r²SCAN predicts that tetragonal MnGa2Se4 [I-42m] (T = 300 K) has a cubic anharmonicity of the forces at classical thermal amplitudes as a percentage of the harmonic term of 19, a four-phonon share of heat-carrying phonon scattering in per cent of 9 and a percentage of lattice thermal conductivity from wave-like tunnelling of 1.